According to r²SCAN, YPd4Sn3 (Pm, #6) has an average Bader charge of Y of 1.76 e, an average Bader charge of Pd of -0.74 e and an average Bader charge of Sn of 0.41 e. At the GGA-PBEsol level, Pb3Hf2TiO9 (P3m1, #156) shows a heat of formation of -2.5 eV per atom. According to r²SCAN, CeZnIn (P6_3/mmc, #194) (under biaxial strain of +1.5% in the (11-20) plane) (remark: doubtful: it relaxed to a cell whose proportions differ from the given one's by over 8%) has a DOS near E_F (about ±0.2 eV) of 2.519 states/eV per atom, a near-E_F spin polarization of 82.45 %, a maximum site-projected spin moment of 0.830 μ_B, a strain energy per atom of 3.495 meV atom⁻¹ and a mean in-plane stress σ_∥ (positive = tensile) of 1.758 GPa. According to r²SCAN, HfZr3Sb4 (R3, #146) has a computed band gap including spin-orbit coupling of 0.00 eV. At the r2SCAN+rVV10 level, GeTeSe (C2/m, #12) shows a N(E_F) of 0.46 per eV per atom. According to r²SCAN, AlF3 (Cmcm) has a magnetization M of 0.0 Bohr magnetons per atom. According to r²SCAN, amorphous Fe56Ni27B17 (remark: a learned potential made the glass) has a harmonic c_V at 500 K of 0.482 J/(g K) and a harmonic c_V at 600 K of 0.489 J/(g K). At the PET-OMAD-S (machine-learned potential) level, Hf2N (R-3m) shows a heat of formation of -1.3 eV per atom. At the r²SCAN level, an isolated Ir solute atom in La10Si8O3 (P6/mmm, #191) (remark: it replaces Si) shows a solution energy referenced to the solute chemical potential at saturation of 0.31 eV and a volume difference relative to the pure host of 0.3 Å³ per solute atom. At the r²SCAN level, BaCaHg2F8 (I-4m2, #119) shows an energy above the ground-state hull of 41 meV atom⁻¹, an E_coh of 3.88 eV per atom, a calculated density of 6.60 g/cm³ and a ΔE_f with SOC of -2.864 eV per atom. According to r2SCAN and r2SCAN+rVV10, BaAl2S4 (Cccm, #66) has a frequency of the highest polar LO mode of 515 cm^-1. At the GGA-PBEsol level, NaMnCl3 (R-3) (-3% biaxial strain in the (11-20) plane) (remark: without LO-TO splitting) shows a highest Γ-point phonon frequency of 256 cm^-1.